When As2Se2S (space group Cmc21) is calculated with optB88-vdW, the crystallographic density Dx is 4.19 g/cm3.
When Fe2Cs8O3Te4 (space group P-3m1) is calculated with r2SCAN+rVV10, the crystallographic density Dx is 4.50 g/cm3 and the cohesive energy is 3.40 eV/atom.
We ran r2SCAN+rVV10 on Rb2TeI2Cl4 (space group I4/m) and found that its crystallographic density Dx is 3.72 g/cm3, its formation energy with respect to competing phases is 16 meV/atom and its cohesive energy is 2.69 eV/atom.
When UNiAs (space group P63/mmc) is calculated with r2SCAN, the crystallographic density Dx is 11.00 g/cm3, the cohesive energy is 5.13 eV/atom and the D(EF) is 0.53 per eV per atom.
We ran r2SCAN on SrAu2Sn2 (space group P4/nmm) and found that its crystallographic density Dx is 9.48 g/cm3, its formation energy with respect to competing phases is -31 meV/atom, its cohesive energy is 3.62 eV/atom and its D(EF) is 0.36 per eV per atom.
When AlRuMnCr (space group F-43m) is calculated with r2SCAN, the crystallographic density Dx is 7.11 g/cm3, the cohesive energy is 4.52 eV/atom and the D(EF) is 0.41 per eV per atom.
When Zn3Na2SiAs4 (space group Pm) is calculated with r2SCAN, the crystallographic density Dx is 4.47 g/cm3, the formation energy with respect to competing phases is 40 meV/atom, the cohesive energy is 2.67 eV/atom and the D(EF) is 0.05 per eV per atom.
We ran r2SCAN on Nb2BaO4 (space group Pbcm) and found that its crystallographic density Dx is 6.42 g/cm3, its formation energy with respect to competing phases is 44 meV/atom and its cohesive energy is 6.60 eV/atom.
We ran r2SCAN on V8MgO9 (space group P-1) and found that its crystallographic density Dx is 5.46 g/cm3 and its cohesive energy is 5.89 eV/atom.
When TmPdIn (space group P-62m) is calculated with r2SCAN, the crystallographic density Dx is 10.27 g/cm3, the formation energy with respect to competing phases is -32 meV/atom and the D(EF) is 0.75 per eV per atom.
We ran r2SCAN on Mn8LiGe3 (space group Cmcm) and found that its crystallographic density Dx is 6.58 g/cm3, its cohesive energy is 3.38 eV/atom and its D(EF) is 0.57 per eV per atom.
We ran r2SCAN+rVV10 on In2ZnSeS2 (space group P3m1) and found that its crystallographic density Dx is 4.78 g/cm3, its formation energy with respect to competing phases is 115 meV/atom and its cohesive energy is 3.30 eV/atom.
When Re3BC (space group P63mc) is calculated with r2SCAN, the crystallographic density Dx is 17.35 g/cm3, the formation energy with respect to competing phases is 34 meV/atom, the cohesive energy is 7.45 eV/atom and the D(EF) is 0.29 per eV per atom.
When AgPt (space group I41/amd) is calculated with PBEsol, the crystallographic density Dx is 16.01 g/cm3, the ⟨dNN⟩ is 2.790 Å, the unit-cell edge length a is 4.042 Å, the lattice constant c is 7.695 Å and the mean Ag-site bond distance (CN = 12) is 2.813 Å.
When Ba3MnSe5 (space group P63/m) is calculated with r2SCAN+rVV10, the crystallographic density Dx is 5.49 g/cm3 and the cohesive energy is 4.38 eV/atom.
When Ta2PbS2 (space group P-3m1) is calculated with r2SCAN+rVV10, the crystallographic density Dx is 10.09 g/cm3, the formation energy with respect to competing phases is 117 meV/atom, the cohesive energy is 5.92 eV/atom and the D(EF) is 0.56 per eV per atom.
When TcZr2Li (space group Fm-3m) is calculated with r2SCAN, the crystallographic density Dx is 6.63 g/cm3, the formation energy with respect to competing phases is 58 meV/atom, the cohesive energy is 4.98 eV/atom and the D(EF) is 0.80 per eV per atom.
When PtNa2I6 (space group P-31m) is calculated with r2SCAN+rVV10, the crystallographic density Dx is 4.93 g/cm3 and the cohesive energy is 2.61 eV/atom.
We ran r2SCAN+rVV10 on HoIBr2 (space group C2/m) and found that its crystallographic density Dx is 5.10 g/cm3 and its formation energy with respect to competing phases is 2 meV/atom.
We ran r2SCAN+rVV10 on CuBiSe2 (space group P3m1) and found that its crystallographic density Dx is 7.41 g/cm3, its formation energy with respect to competing phases is 26 meV/atom and its cohesive energy is 3.33 eV/atom.
When Rh3Y (space group P63/mmc) is calculated with r2SCAN, the crystallographic density Dx is 9.65 g/cm3, the formation energy with respect to competing phases is -18 meV/atom, the cohesive energy is 5.71 eV/atom and the D(EF) is 0.81 per eV per atom.
We ran PBE on CrAsTe (space group Pmn21) and found that its crystallographic density Dx is 6.35 g/cm3, its cohesive energy is 3.29 eV/atom and its D(EF) is 0.15 per eV per atom.
When natisite-type TiLi2SiO5 is calculated with r2SCAN, the crystallographic density Dx is 3.11 g/cm3, the formation energy with respect to competing phases is -16 meV/atom and the cohesive energy is 5.92 eV/atom.
We ran r2SCAN+rVV10 on SnBaTl2Te4 (space group I-42m) and found that its crystallographic density Dx is 6.95 g/cm3, its formation energy with respect to competing phases is 0 meV/atom and its cohesive energy is 3.32 eV/atom.